Computed values

Hole transport in GaLaTeO6 (space group P-31c) was studied in HSE06 with spin–orbit coupling, where its thermoelectric power at 900 K and a carrier density of 1e+18 cm⁻³ equals 865 uV/K, its thermoelectric power at 900 K and a carrier density of 1e+19 cm⁻³ equals 667 uV/K, its thermoelectric power at 900 K and a carrier density of 1e+20 cm⁻³ equals 468 uV/K and its thermoelectric power at 900 K and a carrier density of 1e+21 cm⁻³ equals 271 uV/K.
Within HSE06 with spin–orbit coupling, hole transport in SiO2 (space group C222_1) is found to have a thermoelectric power at 900 K and a carrier density of 1e+18 cm⁻³ of 813 uV/K, a thermoelectric power at 900 K and a carrier density of 1e+19 cm⁻³ of 614 uV/K, a thermoelectric power at 900 K and a carrier density of 1e+20 cm⁻³ of 416 uV/K and a thermoelectric power at 900 K and a carrier density of 1e+21 cm⁻³ of 222 uV/K.
Ce3LaRb4S8 (space group R-3m) was studied in r2SCAN+rVV10, where its Ce magnetic moment equals 0.99 Bohr magnetons.
AlH5C6OCl2 (space group P-1) was studied in r2SCAN+rVV10 shifted to the HSE06 gap, where its n(0) equals 1.72, its ion-clamped dielectric constant equals 2.94, its RI at 589 nm equals 1.75, its optical birefringence (λ → ∞) equals 0.216, its birefringence value (Δn) at λ = 589 nm equals 0.242 and its Abbe no. equals 30.